* cubic SmY3O6 (No. 206): r2SCAN cell volume V 1222 Å³, number of formula units Z 8
* vulcanite copper monotelluride (No. 59): r2SCAN cell volume (Z = 2) 96.16 Å³
* triclinic Al3In2P4Sb (No. 1): r2SCAN unit cell volume (10 atoms) 240.4 Å³
* orthorhombic RaBaI3 (No. 36): r²SCAN+rVV10 unit cell volume 1835 Å³, number of formula units Z 8
* orthorhombic BaMgAg2Al (No. 44): PBEsol volume of the conventional unit cell (10 atoms) 241.9 Å³, volume per atom 24.19 Å³
* monoclinic MgZn3O4 (No. 6): PBEsol volume of the unit cell 94.86 Å³, number of atoms in the cell 8
* rock-salt germanium selenide: r2SCAN unit cell volume (8 atoms) 176.3 Å³
* orthorhombic Cr2O (No. 60): r2SCAN volume of the conventional unit cell (Z = 4) 115.1 Å³
* monoclinic HfGeN2O (No. 9): PBEsol unit cell volume 340.3 Å³, number of formula units Z 4
* Mg4ScAl3Cr4S16 (P2/m): HSE06 unit cell volume 535.1 Å³, number of atoms in the cell 28
* ScNb3N6 (C2/m): r2SCAN unit cell volume (Z = 4) 544.4 Å³
* monoclinic CsRb2NbSe3Te (No. 8): MS0 conventional cell volume 655.1 Å³, number of atoms in the cell 16
* triclinic Cs11BaYZr5As12 (No. 1): r2SCAN cell volume V (Z = 1) 1243 Å³
* Re2Se3Te (P-3m1): optB86b-vdW conventional cell volume (12 atoms) 254.8 Å³, volume per atom 21.23 Å³
* AgCuNiSn (F-43m): PBEsol unit cell volume 237.2 Å³, number of atoms in the cell 16, volume per atom 14.82 Å³
* orthorhombic BaAsO2I (No. 40): r²SCAN+rVV10 unit-cell volume (20 atoms) 462.6 Å³
* orthorhombic BaSrZrS2Te2 (No. 63): r2SCAN cell volume 866.8 Å³, number of atoms in the cell 28
* hexagonal Lu2Pd2ZnGa (No. 189): r2SCAN volume of the conventional unit cell 333.9 Å³, number of atoms in the cell 18
* monoclinic Si (silicon) (No. 12): r2SCAN volume of the conventional unit cell (12 atoms) 258.2 Å³
* orthorhombic K4NaLi3S2Se2 (No. 42): vdW-DF-cx volume of the conventional unit cell (48 atoms) 1162 Å³, volume per atom 24.20 Å³
* orthorhombic Ga3As2Sb (No. 71): HSE06 conventional cell volume (Z = 2) 246.3 Å³
* tetragonal Ba2GeO4 (barium orthogermanate) (No. 139): rigid-ion Morse (force field) volume of the unit cell (Z = 2) 204.9 Å³
* trigonal MnP2O6 (manganese(II) metaphosphate) (No. 162): MACE-MPA-0 (machine-learned potential) cell volume (Z = 1) 86.48 Å³
* tetragonal ZrTiO4 (zirconium titanate) (No. 113): r²SCAN+rVV10 volume of the unit cell 138.8 Å³, number of atoms in the cell 12, volume per atom 11.57 Å³
* monoclinic C22H18Cl4O4 (No. 12): r²SCAN+rVV10 unit-cell volume (96 atoms) 988.8 Å³
* SrCaN4 (C2): HSE03 volume of the unit cell (12 atoms) 170.2 Å³, volume per atom 14.18 Å³
* orthorhombic SrPrCuSe2S (No. 63): r2SCAN cell volume V (Z = 4) 595.9 Å³, volume per atom 24.83 Å³
* tetragonal GaAlSb2 (No. 115): r²SCAN+rVV10 conventional cell volume 230.6 Å³, number of formula units Z 2
* trigonal Mg2Co2Ir2O9 (No. 165): PBE+U unit cell volume (Z = 2) 316.8 Å³, volume per atom 10.56 Å³
* hexagonal cesium cadmium bromide: PBEsol unit-cell volume (Z = 2) 336.8 Å³
* monoclinic RhPt2Al2 (No. 12): HSE06 unit cell volume (10 atoms) 149.4 Å³
* double perovskite cesium sodium scandium chloride: r²SCAN+rVV10 cell volume (40 atoms) 1126 Å³